HSE06 hybrid DFT run on InAlSeS2 (Cmc21, No. 36) finished: total spin moment = 0.00 μB per formula unit
r2SCAN meta-GGA run on scandium carbodiimide (Sc2(CN2)3) (C2/m, No. 12) finished: net magnetic moment = 0.00 μB/formula unit
r2SCAN meta-GGA run on La3Ni4Si4 (Immm, No. 71) finished: total moment μ_tot = 0.00 μB per formula unit
LDA (VWN) run on Heusler CrNi2Al (remark: another spin order may be lower) finished: total spin moment = 3.08 μB per formula unit
r2SCAN+rVV10 run on La4P2I3 (P-3m1, No. 164) finished: magnetic moment per formula unit = 0.00 μB
r2SCAN+rVV10 run on Nb3TeI7 (P63mc) finished: total magnetic moment per formula unit = 0.00 μB
HSEsol run on KCaBi (P4/nmm, No. 129) finished: total moment μ_tot = 0.00 μB per formula unit
r2SCAN+U run on SrCu3Hf4O12 (Im-3, No. 204) finished: total magnetic moment per formula unit = 0.00 μB
vdW-DF-cx run on TeSe2 (P-3m1, No. 164) finished: net moment per formula unit = 0.00 μB
r2SCAN meta-GGA run on Ta2NiPd9 (P4/mmm) finished: magnetic moment = 0.00 μB/formula unit
r2SCAN meta-GGA run on CoNi2Sn2 (Pnma, No. 62) finished: net moment per formula unit = 0.00 μB
r2SCAN+D3 run on calcium zirconium sulfide (CaZrS3) (R3c, No. 161) finished: total moment μ_tot = 0.00 μB per formula unit
r2SCAN+U run on cubic K2CrF6 (Fm-3m) (remark: the magnetic order is undecided) finished: total spin moment = 2.00 μB/formula unit
r2SCAN meta-GGA run on U9C3P2S4 (P-3m1) (remark: the magnetic order is undecided) finished: magnetic moment = 12.70 μB/formula unit
HSE06 hybrid DFT run on Sc3FeC4 (Immm, No. 71) finished: magnetic moment per formula unit = 2.34 μB
DFT (PBEsol) run on dimolybdenum nitride (Mo2N) (I41/amd, No. 141) finished: magnetic moment = 0.00 μB per formula unit
DFT (PBEsol) run on Mn2CoPt2Cu3 (Amm2, No. 38) (remark: another spin order may be lower) finished: net magnetic moment = 8.77 μB per formula unit
AM05 run on SrIrCo (Imma, No. 74) (remark: other calculations of this phase find no net moment) finished: total magnetic moment per formula unit = 1.59 μB
HSE03 run on TiAg2Au (Fmmm, No. 69) (remark: another spin order may be lower) finished: magnetic moment = 1.76 μB per formula unit
r2SCAN meta-GGA run on Ti3B2C2 (R-3m) finished: total spin moment = 0.00 μB per formula unit
r2SCAN meta-GGA run on MgMn2Zn3Se6 (P-62m, No. 189) (remark: another spin order may be lower) finished: total magnetic moment = 9.99 μB per formula unit
r2SCAN+rVV10 run on Y3Ag3Hg2 (P-62m, No. 189) finished: net moment per formula unit = 0.00 μB
v2-sregTM run on Co6AlAgCu6 (Pm, No. 6) (remark: another spin order may be lower) finished: total magnetic moment = 10.09 μB per formula unit
HSE06 hybrid DFT run on Lu2MnTiO6 (P21/c, No. 14) finished: net magnetic moment = 0.00 μB per formula unit